Task: estimate the DFT (r2SCAN) result for ScYSeS (#160).
Answer: calculated density 4.86 g/cm³, formation energy ΔEcp relative to the most competing phases 55 meV/atom, cohesion energy 5.43 eV per atom and DOS at the Fermi level 0.14 per eV per atom

Task: estimate the r2SCAN+U result for MnYBO5 (#2).
Answer: calculated density 5.01 g/cm³

Q: What does a learned potential give for amorphous Si74Al18Y8 oxide?
A: The mass density (ρ) is 2.488 g/cm³, the atomic density (N) is 68.633 atoms/nm³ and the mean coordination of the cations is 4.196.

Q: What does DFT (r2SCAN) give for CoLa2Ca (#62)?
A: The calculated density is 5.05 g/cm³, the formation energy ΔEcp relative to the most competing phases is 90 meV/atom, the cohesion energy is 3.62 eV per atom and the DOS at the Fermi level is 0.87 per eV per atom.

Task: estimate the r2SCAN+rVV10 result for amorphous Ge30Sb16Te48Se6 (remark: a learned potential made the glass).
Answer: mass density (ρ) 5.584 g/cm³, Young modulus 25.559 GPa, mean coordination number ⟨r⟩ 2.830, mean nearest-neighbour bond distance 2.754 Å and formation energy per atom (E_form) 0.021 eV per atom

Q: What does DFT (r2SCAN) give for CoAl (P6/mmm)?
A: The calculated density is 5.027 g/cm³, the mean distance to the closest neighbouring atom is 2.460 Å, the a-axis length is 4.880 Å, the cell parameter along the c axis is 4.129 Å and the mean Co-site bond distance (CN = 10) is 2.464 Å.
Experiment gives CoAl (Pm-3m) a density of 6.04 g/cm³ (given as specific gravity).

Task: estimate the r2SCAN+U result for RhAlO3 (#148) (NM calculation).
Answer: calculated density 6.14 g/cm³

Task: estimate the DFT (r2SCAN) result for Ag3AsSe4 (#31).
Answer: calculated density 5.86 g/cm³, formation energy ΔEcp relative to the most competing phases 25 meV/atom and cohesion energy 2.81 eV per atom

Q: What does DFT (r2SCAN) give for La2SiN3 (#12)?
A: The calculated density is 5.63 g/cm³, the formation energy ΔEcp relative to the most competing phases is 257 meV/atom and the cohesion energy is 5.77 eV per atom.

Task: estimate the DFT (r2SCAN) result for Al2S2Se (Cc).
Answer: calculated density 2.810 g/cm³, unit-cell parameter b 6.658 Å, cell parameter along the c axis 7.192 Å and β (conventional cell) 121.5 °

Task: estimate the DFT (r2SCAN) result for TiGaBa3N4 (#2).
Answer: calculated density 5.36 g/cm³, formation energy ΔEcp relative to the most competing phases 37 meV/atom and cohesion energy 4.68 eV per atom

Q: What does DFT (r2SCAN) give for In4RhCa (#51)?
A: The calculated density is 7.24 g/cm³, the formation energy ΔEcp relative to the most competing phases is -6 meV/atom, the cohesion energy is 3.38 eV per atom and the DOS at the Fermi level is 0.21 per eV per atom.

Q: What does DFT (r2SCAN) give for FeCu2S3 (#9)?
A: The calculated density is 4.34 g/cm³, the formation energy ΔEcp relative to the most competing phases is 18 meV/atom, the cohesion energy is 3.99 eV per atom and the DOS at the Fermi level is 0.53 per eV per atom.

Task: estimate the hybrid DFT (HSE06) result for In2Sn2IBr5 (Cm).
Answer: calculated density 4.194 g/cm³, mean distance to the closest neighbouring atom 2.956 Å, a-axis length 14.59 Å, unit-cell parameter b 4.445 Å, cell parameter along the c axis 12.84 Å and β (conventional cell) 109.2 °

Q: What does r2SCAN+rVV10 give for a-Sn0.07Te0.62S0.31 (remark: a learned potential made the glass)?
A: The mass density (ρ) is 4.96 g/cm³.

Task: estimate the DFT (r2SCAN) result for Bi4Ba3 (#139) (NM calculation).
Answer: calculated density 7.41 g/cm³, cohesion energy 3.05 eV per atom and DOS at the Fermi level 0.297 per eV per atom